* Ti6RuGa2 in P-62m: HSE06 heat of formation -0.42 eV per atom
* Au3RhSr6 in P21/c: r2SCAN heat of formation -0.54 eV per atom
* PdKRbBrCl3 in Pm: PBEsol heat of formation -1.39 eV per atom
* Al4InNAs4 in Imm2: r²SCAN+SOC heat of formation -0.53 eV per atom
* RuEuGeSi in P21/m: r2SCAN heat of formation -0.78 eV per atom
* Mo5Si in Cmmm: r2SCAN heat of formation -0.05 eV per atom
* Ba2Te2SeS3 in Fmm2: PBEsol heat of formation -1.10 eV per atom
* Ba4IrSI2 in P2/m: r²SCAN+rVV10 heat of formation -1.52 eV per atom